When Ti4Mn3Ga (space group P4/mmm) is calculated with r2SCAN, the logarithmic derivative of the magnetic moment with respect to volume is 3.90 and the K is 135 GPa.
We ran r²SCAN+U on monoclinic Na2MoReO6 (space group P21/c) and found that its spacing between the uppermost valence band and the next one of like spin is 0.00 eV.
When rhombohedral MgAl2Se2S2 (space group R-3m) is calculated with r²SCAN+rVV10, the basal-plane hole effective mass is 1.9 m_0.
We ran r²SCAN+rVV10 on glassy Zr0.58Ta0.3Nb0.12Ox (remark: a learned potential made the glass; this method failed its lab check; its conductivities tend to be low) and found that its κAF at 100 K is 0.427 W/(m·K), its κAF at 150 K is 0.602 W/(m·K), its κAF at 200 K is 0.730 W/(m·K), its κAF at 250 K is 0.823 W/(m·K), its κAF at 400 K is 0.974 W/(m·K) and its κAF at 500 K is 1.02 W/(m·K).